Computed values

Calculations on AgVO3 (Cmcm) with DFT (r2SCAN) yield a me* along a of 1.0 m_e, an electron effective mass along c of 1.3 m_e and an electron effective mass along [010] of 4.0 m_e. With RPA@r²SCAN, we obtain for Co2HfGe2 (I4/mmm) a formation enthalpy of -0.4 eV/atom. With DFT (r2SCAN), we obtain for V2MoO8 (Cmm2) (+2% biaxial strain in the (001) plane, other dimensions held) a strain energy of 13.39 meV per atom and an avg. in-plane stress (+ = tension) of 7.892 GPa. With r²SCAN with HSE06 band edges, we obtain for N on S's site in Cu2HgSiS4 (Pmn21) (site 2a at 0 0.36 0.09, in the growth that favours it most) (remark: further charges may be stable) a charge-state 0 formation energy (EF at the VB maximum) of 2.80 eV and a charge-state -1 formation energy (EF at the VB maximum) of 3.32 eV. With DFT (r2SCAN), we obtain for PbAl2Sb2O7 (R32) an EFG tensor eigenvalue Vzz for Sb of -33.8 ×10²¹ V/m², a ηQ(Sb) of 0.00, a magnitude of the Sb quadrupole coupling constant of 443 MHz and a maximum antimony nuclear quadrupole resonance (NQR) frequency of 133 MHz. Calculations on Ta7Mo (Cmmm) with TM yield an atomic volume of 18 Å^3/atom. With DFT (r2SCAN), we obtain for the (100) facet of NiAl3 (Pnma) (terminated by Al over Ni) an outward relaxation of surface Al atoms relative to the slab center of -0.28 Å. With r²SCAN+U, we obtain for Cs2V3MoF12 (R-3m) a Js of 0.43 T and a spin polarization P at the Fermi energy of 100 %. Calculations on K2PdSe10 (Pbam) (at the r2SCAN+rVV10 geometry) with PBE0 yield a theoretical smallest direct band-gap energy Eg,dir of 2.30 eV. With DFT (r2SCAN), we obtain for TaVGaC (P-3m1) (remark: metallic, and in good metals electrons carry most of the heat) a B/G ratio of 1.69, a vl of 5.91 km s⁻¹, a shear wave velocity of 3.40 km s⁻¹, a mean sound velocity vm of 3.78 km s⁻¹, a Debye characteristic temperature of 477 K and a lower limit of lattice thermal conductivity of 1.3 W/mK. Calculations on cubic K2SiH6 (Fm-3m) with DFT (r2SCAN) yield a formation enthalpy of -0.3 eV/atom. Calculations on Au2AgCu2Sn (P-4m2) with DFT (r2SCAN) yield a DOS near EF (about ±0.2 eV) of 0.363 states/eV per atom, a ħω_p (directional average) of 5.918 eV, a Drude ħω_p (ab-plane component) of 5.888 eV, a Drude plasma energy ħω_p along the c axis of 5.977 eV, a bulk resistivity × MFP, directional mean of 13.17 10⁻¹⁶ Ω m² and a basal-plane ρλ of 12.87 10⁻¹⁶ Ω m². With DFT (r2SCAN), we obtain for the (001) facet of SiO2 (C2) (remark: may be polar) a surface energy of 1.4 J m-2. Measurements on SiO2 (phase not stated) find a mean surface energy of 0.2577 J/m² (powder, filler surface in air, sum of dispersion and polar components, gravimetric wetting measurement). With DFT (r2SCAN), we obtain for Mg16MnAl12 (Cm) an elastic stiffness constant C46 of 0.5 GPa. With r²SCAN-L, we obtain for CoB (Pnma) a theoretical Eg of 0.0 eV. In the lab, CoB (Pnma) shows a band gap of 0 eV (a metal, no gap). Calculations on SiC (P3m1) with DFT (r2SCAN) yield an electron polaron coupling constant α of 0.342, a stabilisation energy of the electron polaron of 42 meV, a conduction-band polaron mass of 0.39 m_e and an average ħω_LO of 121 meV. With DFT (r2SCAN), we obtain for CoNi6Cu (P4/mmm) an elastic stiffness constant C11 of 283 GPa, an elastic stiffness constant C12 of 177 GPa, an elastic stiffness constant C13 of 175 GPa, an elastic stiffness constant C33 of 288 GPa, an elastic stiffness constant C44 of 142 GPa and an elastic stiffness constant C66 of 140 GPa. Calculations on Y6MgIn5 (Cmmm) with DFT (r2SCAN) yield an avg. Bader vol. (Y) of 19.1 Å^3, an avg. Bader vol. (Mg) of 17.6 Å^3 and an avg. Bader vol. (In) of 37.1 Å^3. Calculations on Sr4P2O (Cmce) with r²SCAN+rVV10 yield a modulus of elasticity in shear of 32.3 GPa, a Young's modulus of 80.9 GPa, a Poisson's ratio ν of 0.25, a volumetric mass density of 3.89 g/cm^3, a bulk modulus under hydrostatic loading of 53.7 GPa and a universal elastic anisotropy (AU) of 0.74. With DFT (r2SCAN), we obtain for KLa2PtO5 (P4/mbm) a conduction-band density-of-states effective mass of 16 m_e, an effective density of states for electrons at room temperature of 1.6e+21 cm⁻³, a splitting between the lowest CB and the next like-spin CB of 0.00 eV, a hole effective mass of 5.5 m_e, a density of states effective mass of holes of 5.9 m_e and a VB effective density of states at room temperature of 3.6e+20 cm⁻³. With r²SCAN with HSE06 band edges, we obtain for the Eu(Y) defect in huntite-type YAl3(BO3)4 a FWHM at room temperature of the luminescence from hole capture by a centre of charge -1 of 0.67 eV. With DFT (r2SCAN), we obtain for V12FeSi3 (Pmmm) a formation enthalpy of -0.4 eV/atom. With DFT (r2SCAN), we obtain for SrCu3Ru4O12 (Im-3) a L* of 58, a CIELAB a* (+ red, − green) of 2, a CIELAB b* of 3 and a CIELAB chroma C* of 4. Calculations on Rb2PbCl4 (Pbam) with r²SCAN+rVV10 yield an effective mass of holes in the b direction of 1.0 m_e, a c-axis hole effective mass of 2.4 m_e and a hole effective mass along a of 3.0 m_e.